Simulation summary

AuKTe2 (P4/mbm, #127)
functional: r2SCAN+rVV10
Te 5p PDOS per atom integrated over occupied states: 4.6
mean energy of the filled tellurium 5p states measured from the valence band edge: -2.07 eV

C16H12O2S2 (P21/c, #14)
functional: r2SCAN+rVV10
C 2p PDOS per atom integrated over occupied states: 2.7
mean energy of the filled carbon 2p states measured from the valence band edge: -5.36 eV
H 1s PDOS per atom integrated over occupied states: 0.7
mean energy of the filled hydrogen 1s states measured from the valence band edge: -6.03 eV
O 2p PDOS per atom integrated over occupied states: 4.1
mean energy of the filled oxygen 2p states measured from the valence band edge: -4.93 eV

C16H14F6N4O6S2Te2 (P-1, #2)
functional: r2SCAN+rVV10
C 2p PDOS per atom integrated over occupied states: 2.6
mean energy of the filled carbon 2p states measured from the valence band edge: -5.12 eV
H 1s PDOS per atom integrated over occupied states: 0.7
mean energy of the filled hydrogen 1s states measured from the valence band edge: -5.37 eV
O 2p PDOS per atom integrated over occupied states: 4.8
mean energy of the filled oxygen 2p states measured from the valence band edge: -3.11 eV

Sc3PdO6 (R-3, #148)
functional: r2SCAN
Pd 4d PDOS per atom integrated over occupied states: 8.2
mean energy of the filled palladium 4d states measured from the valence band edge: -3.46 eV
Sc 3d PDOS per atom integrated over occupied states: 1.2
mean energy of the filled scandium 3d states measured from the valence band edge: -3.83 eV
O 2p PDOS per atom integrated over occupied states: 5.0
mean energy of the filled oxygen 2p states measured from the valence band edge: -3.50 eV

SnGeTe3 (P-31m, #162)
functional: r2SCAN+rVV10
Te 5s PDOS per atom integrated over occupied states: 1.8
centre of gravity of the occupied Te 5s states with respect to the Fermi energy: -11.14 eV
Te 5p PDOS per atom integrated over occupied states: 4.2
centre of gravity of the occupied Te 5p states with respect to the Fermi energy: -2.68 eV

Al2Ag5 (P-1, #2)
functional: r2SCAN
Ag 4d PDOS per atom integrated over occupied states: 9.8
centre of gravity of the occupied Ag 4d states with respect to the Fermi energy: -5.37 eV
Al 3p PDOS per atom integrated over occupied states: 2.6
centre of gravity of the occupied Al 3p states with respect to the Fermi energy: -3.70 eV

SnAgTeO6 (C2/c, #15)
functional: r2SCAN
Te 5s PDOS per atom integrated over occupied states: 0.7
mean energy of the filled tellurium 5s states measured from the valence band edge: -9.94 eV
Te 5p PDOS per atom integrated over occupied states: 1.3
mean energy of the filled tellurium 5p states measured from the valence band edge: -5.71 eV
O 2p PDOS per atom integrated over occupied states: 5.0
mean energy of the filled oxygen 2p states measured from the valence band edge: -2.98 eV

Sn2Co2Sc2C (C2/m, #12)
functional: r2SCAN
Sn 5p PDOS per atom integrated over occupied states: 3.0
centre of gravity of the occupied Sn 5p states with respect to the Fermi energy: -3.18 eV
C 2p PDOS per atom integrated over occupied states: 3.4
centre of gravity of the occupied C 2p states with respect to the Fermi energy: -4.27 eV

ZnNi4Sr2Sb3 (P-4m2, #115)
functional: r2SCAN
Ni 3d PDOS per atom integrated over occupied states: 9.0
centre of gravity of the occupied Ni 3d states with respect to the Fermi energy: -1.69 eV
Zn 3d PDOS per atom integrated over occupied states: 10
centre of gravity of the occupied Zn 3d states with respect to the Fermi energy: -7.46 eV
Sb 5s PDOS per atom integrated over occupied states: 1.7
centre of gravity of the occupied Sb 5s states with respect to the Fermi energy: -10.03 eV

SrZn2Al (Pnma)
functional: r2SCAN
Zn 3d PDOS per atom integrated over occupied states: 10
centre of gravity of the occupied Zn 3d states with respect to the Fermi energy: -7.55 eV
Al 3p PDOS per atom integrated over occupied states: 3.1
centre of gravity of the occupied Al 3p states with respect to the Fermi energy: -2.48 eV

Mg2CuSi2 (C2/m)
functional: r2SCAN
Cu 3d PDOS per atom integrated over occupied states: 9.7
centre of gravity of the occupied Cu 3d states with respect to the Fermi energy: -4.07 eV
Si 3p PDOS per atom integrated over occupied states: 3.8
centre of gravity of the occupied Si 3p states with respect to the Fermi energy: -3.50 eV

Fe2GdAsN (Cmcm, #63)
functional: r2SCAN
As 4s PDOS per atom integrated over occupied states: 1.5
centre of gravity of the occupied As 4s states with respect to the Fermi energy: -12.84 eV
As 4p PDOS per atom integrated over occupied states: 3.9
centre of gravity of the occupied As 4p states with respect to the Fermi energy: -4.96 eV
N 2p PDOS per atom integrated over occupied states: 4.2
centre of gravity of the occupied N 2p states with respect to the Fermi energy: -4.71 eV

Al2Te3 (Cc)
functional: r2SCAN+rVV10
Al 3p PDOS per atom integrated over occupied states: 1.8
Te 5s PDOS per atom integrated over occupied states: 1.7
mean energy of the filled tellurium 5s states measured from the valence band edge: -11.05 eV
Te 5p PDOS per atom integrated over occupied states: 4.4
mean energy of the filled tellurium 5p states measured from the valence band edge: -2.53 eV

V2U2Cs4O13 (Pmmn, #59)
functional: r2SCAN
V 3d PDOS per atom integrated over occupied states: 3.0
mean energy of the filled vanadium 3d states measured from the valence band edge: -3.57 eV
O 2p PDOS per atom integrated over occupied states: 4.7
mean energy of the filled oxygen 2p states measured from the valence band edge: -2.35 eV

Ti2N2BrCl (Pmm2)
functional: r2SCAN+rVV10
Cl 3p PDOS per atom integrated over occupied states: 5.4
mean energy of the filled chlorine 3p states measured from the valence band edge: -3.02 eV

NiLuCsSe3 (P21/m, #11)
functional: r2SCAN+rVV10
Cs 5p PDOS per atom integrated over occupied states: 6.0
mean energy of the filled cesium 5p states measured from the valence band edge: -8.53 eV
Lu 5d PDOS per atom integrated over occupied states: 1.9
Lu 4f PDOS per atom integrated over occupied states: 14
mean energy of the filled lutetium 4f states measured from the valence band edge: -4.41 eV
Ni 3d PDOS per atom integrated over occupied states: 8.6

GaPtZr2 (P21/m, #11)
functional: r2SCAN
Zr 4d PDOS per atom integrated over occupied states: 2.9
centre of gravity of the occupied Zr 4d states with respect to the Fermi energy: -2.20 eV
Pt 5d PDOS per atom integrated over occupied states: 8.7
centre of gravity of the occupied Pt 5d states with respect to the Fermi energy: -4.24 eV
Ga 4s PDOS per atom integrated over occupied states: 1.2
centre of gravity of the occupied Ga 4s states with respect to the Fermi energy: -6.67 eV

Cs2TlCd2Cl7 (I4/mmm)
functional: r2SCAN+rVV10
Cs 5p PDOS per atom integrated over occupied states: 6.0
mean energy of the filled cesium 5p states measured from the valence band edge: -6.17 eV
Tl 6s PDOS per atom integrated over occupied states: 2.0
mean energy of the filled thallium 6s states measured from the valence band edge: -2.74 eV
Tl 6p PDOS per atom integrated over occupied states: 0.6
Cd 4d PDOS per atom integrated over occupied states: 10

Al4V8C3N (P-3m1, #164)
functional: r2SCAN
V 3d PDOS per atom integrated over occupied states: 3.9
centre of gravity of the occupied V 3d states with respect to the Fermi energy: -2.59 eV
Al 3p PDOS per atom integrated over occupied states: 2.3
centre of gravity of the occupied Al 3p states with respect to the Fermi energy: -3.52 eV
C 2p PDOS per atom integrated over occupied states: 3.2
centre of gravity of the occupied C 2p states with respect to the Fermi energy: -4.66 eV

AlScCaSiO6 (C2, #5)
functional: r2SCAN
O 2p PDOS per atom integrated over occupied states: 5.2
mean energy of the filled oxygen 2p states measured from the valence band edge: -2.30 eV

BiNi2Te2 (P63/mmc)
functional: r2SCAN+rVV10
Bi 6s PDOS per atom integrated over occupied states: 1.8
centre of gravity of the occupied Bi 6s states with respect to the Fermi energy: -11.41 eV
Bi 6p PDOS per atom integrated over occupied states: 3.2
centre of gravity of the occupied Bi 6p states with respect to the Fermi energy: -3.97 eV
Ni 3d PDOS per atom integrated over occupied states: 8.9
centre of gravity of the occupied Ni 3d states with respect to the Fermi energy: -2.05 eV

Al4Zn4La3 (Immm, #71)
functional: r2SCAN
La 5d PDOS per atom integrated over occupied states: 2.4
centre of gravity of the occupied La 5d states with respect to the Fermi energy: -1.79 eV
La 4f PDOS per atom integrated over occupied states: 0.1
centre of gravity of the occupied La 4f states with respect to the Fermi energy: -1.32 eV
Zn 3d PDOS per atom integrated over occupied states: 9.9
centre of gravity of the occupied Zn 3d states with respect to the Fermi energy: -7.33 eV

Ti4InN3 (P63/mmc, #194)
functional: r2SCAN
N 2p PDOS per atom integrated over occupied states: 4.2
centre of gravity of the occupied N 2p states with respect to the Fermi energy: -5.55 eV

C13H18BrNO2 (P21, #4)
functional: r2SCAN+rVV10
N 2p PDOS per atom integrated over occupied states: 3.6
mean energy of the filled nitrogen 2p states measured from the valence band edge: -7.45 eV
Br 4p PDOS per atom integrated over occupied states: 5.7
mean energy of the filled bromine 4p states measured from the valence band edge: -0.58 eV

Ag3Zn4Al4 (P-1)
functional: r2SCAN
Ag 4d PDOS per atom integrated over occupied states: 9.8
centre of gravity of the occupied Ag 4d states with respect to the Fermi energy: -5.83 eV
Zn 3d PDOS per atom integrated over occupied states: 10
centre of gravity of the occupied Zn 3d states with respect to the Fermi energy: -7.96 eV
Al 3p PDOS per atom integrated over occupied states: 2.7
centre of gravity of the occupied Al 3p states with respect to the Fermi energy: -4.19 eV

CoRb2Se2 (Ibam, #72)
functional: r2SCAN+rVV10
Rb 4p PDOS per atom integrated over occupied states: 6.0
mean energy of the filled rubidium 4p states measured from the valence band edge: -11.30 eV
Co 3d PDOS per atom integrated over occupied states: 7.5
mean energy of the filled cobalt 3d states measured from the valence band edge: -2.19 eV
Se 4p PDOS per atom integrated over occupied states: 5.2
mean energy of the filled selenium 4p states measured from the valence band edge: -2.06 eV

Sr3Pt2 (R-3)
functional: r2SCAN
Pt 5d PDOS per atom integrated over occupied states: 9.6
centre of gravity of the occupied Pt 5d states with respect to the Fermi energy: -2.66 eV

Sn3InRh (C2/m, #12)
functional: r2SCAN
Sn 5s PDOS per atom integrated over occupied states: 1.5
centre of gravity of the occupied Sn 5s states with respect to the Fermi energy: -6.93 eV
Sn 5p PDOS per atom integrated over occupied states: 2.4
centre of gravity of the occupied Sn 5p states with respect to the Fermi energy: -3.18 eV

Mg5Rh2Pt (Pbam)
functional: r2SCAN
Rh 4d PDOS per atom integrated over occupied states: 9.0
centre of gravity of the occupied Rh 4d states with respect to the Fermi energy: -2.10 eV
Pt 5d PDOS per atom integrated over occupied states: 9.5
centre of gravity of the occupied Pt 5d states with respect to the Fermi energy: -3.64 eV

Sn2CoSc2 (I41/amd, #141)
functional: r2SCAN
Sn 5p PDOS per atom integrated over occupied states: 3.1
centre of gravity of the occupied Sn 5p states with respect to the Fermi energy: -3.32 eV

GaCu2Pd4Sr (R-3m, #166)
functional: r2SCAN
Ga 4p PDOS per atom integrated over occupied states: 2.1
centre of gravity of the occupied Ga 4p states with respect to the Fermi energy: -4.22 eV

Ru2ZnBa6O12 (C2/m, #12)
functional: r2SCAN
Ba 5p PDOS per atom integrated over occupied states: 5.9
mean energy of the filled barium 5p states measured from the valence band edge: -11.05 eV
Zn 3d PDOS per atom integrated over occupied states: 9.9
mean energy of the filled zinc 3d states measured from the valence band edge: -4.85 eV
Ru 4d PDOS per atom integrated over occupied states: 5.6
mean energy of the filled ruthenium 4d states measured from the valence band edge: -3.99 eV